Computed values

crystal; symmetry; functional; result
double perovskite La2CoIrO6; -; r²SCAN+U; "Curie temperature 53 K; mean field temperature 74 K; Curie Weiss temperature 44 K; magnon bandwidth 55 meV; spin wave stiffness 53 meV Å²; exchange stiffness 0.68 pJ/m"
FeNF2; C2/m; r²SCAN+U+rVV10; "Curie temperature 9.2 K; mean field temperature 21 K; Curie Weiss temperature 21 K; magnon bandwidth 4.4 meV"
Sc6Co2Ru; Immm; r2SCAN meta-GGA; "Curie temperature 89 K; mean field temperature 207 K; Curie Weiss temperature 198 K; magnon bandwidth 289 meV"
CuCr2WO8; Cmmm; r2SCAN meta-GGA; "Curie temperature 455 K; mean field temperature 862 K; Curie Weiss temperature 862 K; magnon bandwidth 503 meV"
Sc3Se; I-4; r2SCAN meta-GGA; "Curie temperature 50 K; mean field temperature 83 K; Curie Weiss temperature 83 K; magnon bandwidth 231 meV"
LiTlNbCl6; P-31c; r²SCAN+rVV10; "Curie temperature 9.9 K; mean field temperature 14 K; Curie Weiss temperature 14 K; magnon bandwidth 11 meV; spin wave stiffness 43 meV Å²; exchange stiffness 0.07 pJ/m"
Sc3MnGa2; Cmmm; r2SCAN meta-GGA; "Curie temperature 636 K; mean field temperature 880 K; Curie Weiss temperature 880 K; magnon bandwidth 243 meV"
Ti4VN; Cmc21; r2SCAN meta-GGA; "Curie temperature 548 K; mean field temperature 792 K; Curie Weiss temperature 792 K; magnon bandwidth 616 meV"
Mn5CrO12; C2/m; r²SCAN+U+rVV10; "Curie temperature 121 K; mean field temperature 242 K; Curie Weiss temperature 185 K; magnon bandwidth 87 meV; spin wave stiffness 36 meV Å²; exchange stiffness 1.3 pJ/m"
MnInWO6; P42nm; r²SCAN+U; "Curie temperature 28 K; mean field temperature 44 K; Curie Weiss temperature 44 K; magnon bandwidth 14 meV; spin wave stiffness 15 meV Å²; exchange stiffness 0.23 pJ/m"
NaV2Cl8; C2/m; r2SCAN meta-GGA; "Curie temperature 51 K; mean field temperature 74 K; Curie Weiss temperature 74 K; magnon bandwidth 46 meV"
Ta2FeRh; P4/mmm; r2SCAN meta-GGA; "Curie temperature 318 K; mean field temperature 382 K; Curie Weiss temperature 226 K; magnon bandwidth 152 meV"